First-principles data

compound, symmetry, theory, remark, result
triclinic UBaO₂Br₆, P1̄, r2SCAN meta-GGA, -, unit cell volume 663.4 Å³; number of formula units Z 2
monoclinic GaAl₂InBP₅, Cm, GGA-PBEsol, -, unit cell volume (40 atoms) 782.0 Å³
Zr3Ni2PtAl3, P-62m, r2SCAN meta-GGA, -, unit cell volume (Z = 1) 148.7 Å³
monoclinic Mo₄S₂Te₃Se₃, Pm, r²SCAN+rVV10, -, unit cell volume 260.8 Å³; number of formula units Z 1
γ-WAg₂O₄, -, GGA-PBEsol, -, unit cell volume (56 atoms) 796.3 Å³; volume per atom 14.22 Å³
monoclinic Pb₃Pt₃STe₅, Cm, r2SCAN meta-GGA, -, unit cell volume (Z = 2) 702.1 Å³; volume per atom 29.25 Å³
tetragonal HfSr₂S₄, I4/mmm, optPBE-vdW, -, unit cell volume 366.5 Å³; number of atoms in the cell 14
Pb2TiSnO6, P4/mmm, SevenNet-l3i5 (machine-learned potential), -, unit cell volume 133.0 Å³; number of atoms in the cell 10
cubic TiGe, F4̄3m, GGA-PBEsol, -, unit cell volume (8 atoms) 191.3 Å³; volume per atom 23.91 Å³
orthorhombic TaZn₂N₃, Cmc2₁, HSE06 hybrid DFT, -, unit cell volume (24 atoms) 304.8 Å³
tetragonal SnHfO₄, I4₁/amd, HSE06 hybrid DFT, -, unit cell volume 311.2 Å³; number of atoms in the cell 24
InAl4N5, Imm2, LAK, -, unit cell volume (20 atoms) 228.9 Å³
tetragonal CoLaGeH, P4/nmm, r2SCAN meta-GGA, -, unit cell volume 129.8 Å³; number of formula units Z 2
trigonal Ti₃C₂, P3̄m1, r2SCAN meta-GGA, -, unit cell volume (5 atoms) 60.36 Å³; volume per atom 12.07 Å³
D022 Ni₃Cr, -, PET-OMat-S (machine-learned potential), not the ground state, unit cell volume 87.62 Å³; number of formula units Z 2
SbMoN, P4/nmm, MACE-MPA-0 (machine-learned potential), -, unit cell volume (6 atoms) 104.0 Å³
orthorhombic ordered InP₀.₇₅As₀.₂₅, Amm2, GFN1-xTB (tight binding), -, unit cell volume 430.7 Å³; number of atoms in the cell 16
K2InH5, P4/mmm, r2SCAN meta-GGA, -, unit cell volume 142.2 Å³; number of atoms in the cell 8
orthorhombic MgGeO₂, Amm2, GGA-PBEsol, -, unit cell volume (Z = 2) 92.47 Å³
Li2GeO3, Cmc21, GGA-PBE, -, unit cell volume 264.2 Å³; number of atoms in the cell 24
orthorhombic BaI2, Pnma, r2SCAN meta-GGA, -, unit cell volume 518.6 Å³; number of atoms in the cell 12
tetragonal Ir₄Ru₅, I4/mmm, r2SCAN meta-GGA, -, unit cell volume 248.8 Å³; number of atoms in the cell 18; volume per atom 13.82 Å³
hexagonal NbBa₃Sb₅, P6₃/mcm, r2SCAN meta-GGA, -, unit cell volume 594.9 Å³; number of formula units Z 2; volume per atom 33.05 Å³
willemite-II Si3N4, I-43d, GGA-PBE, -, unit cell volume (Z = 4) 273.2 Å³
tetragonal ThSrOS₂, P4/nmm, r²SCAN+rVV10, -, unit cell volume 214.3 Å³; number of formula units Z 2; volume per atom 21.43 Å³
tetragonal NiCoW₂, P4/mmm, PET-OMat-S (machine-learned potential), not the ground state, unit cell volume (4 atoms) 53.89 Å³; volume per atom 13.47 Å³
tetragonal NbFeSn₂O₆, P4/mmm, GGA-PBEsol, -, unit cell volume 121.2 Å³; number of atoms in the cell 10
monoclinic GaPS₂Se₂, C2, GGA-PBEsol, -, unit cell volume 285.3 Å³; number of formula units Z 2
cubic SnSc₃B, Pm3̄m, GGA-PBEsol, -, unit cell volume 97.45 Å³; number of formula units Z 1
rhombohedral Al₂Ga₂P₃Sb, R3m, r²SCANh, -, "unit cell volume (hexagonal axes, 24 atoms) 535.6 Å³"
monoclinic In₃NiCo₂, C2/m, GGA-PBEsol, -, unit cell volume (Z = 2) 182.3 Å³
tetragonal Ga₂Zn₂MnP₄, P4̄2₁m, r²SCAN+rVV10, -, unit cell volume (Z = 8) 1344 Å³; volume per atom 18.66 Å³